First-principles data

Q: What does AMSET (r2SCAN's bands fitted to HSE06's, with spin-orbit coupling) give for GaPN$_2$ (space group P2$_1$)?
A: The mobility of holes at 300 K by AMSET is 161 cm²/(V s), the Seebeck coefficient with 10¹⁹ holes per cm³ at 300 K by AMSET is 215 μV/K, the conductivity with 10¹⁹ holes per cm³ at 300 K by AMSET is 119 S/cm, the mobility of holes at 300 K by AMSET along the second-best axis is 63 cm²/(V s), the mobility with 10¹⁹ holes per cm³ at 300 K by AMSET is 74 cm²/(V s) and the rate at which polar phonons scatter holes in the pure crystal at 300 K is 20.9 per ps.

Task: estimate the AMSET in r2SCAN result for strontium disulfide (space group I4/mcm) (temperature: 300, carriers: holes, doping: 19).
Answer: mobility of holes at 300 K by AMSET 27 cm²/(V s), Seebeck coefficient with 10¹⁹ holes per cm³ at 300 K by AMSET 240 μV/K and peak power factor with holes at 300 K by AMSET 5.9 μW/(cm K²)